compound & space group & system & functional & result \\
\hline
La3Ga5Al6 & Pmmn & - & r2SCAN & mean Bader basin volume V$_{Bader}$ of La 23.3 Å^3; mean Bader basin volume V$_{Bader}$ of Ga 27.1 Å^3; mean Bader basin volume V$_{Bader}$ of Al 14.8 Å^3 \\
rhombohedral InGa$_{6}$Sb$_{4}$As$_{3}$ & R3m & - & HSE06 & theoretical bandgap energy 0.0 eV \\
orthorhombic LaGaTeO$_{6}$ & Pna2$_{1}$ & - & r2SCAN & mean atomic volume 12 Å³ per atom \\
monoclinic RbSbO$_{2}$ & C2/c & at 300 kelvin & r2SCAN & cubic anharmonic force as a percentage of the harmonic force at classical thermal displacements 18; percentage share of four-phonon interactions in the scattering of heat-conducting phonons 19; coherences' conductivity κ$_{C}$ as a percentage of total lattice thermal conductivity 9 \\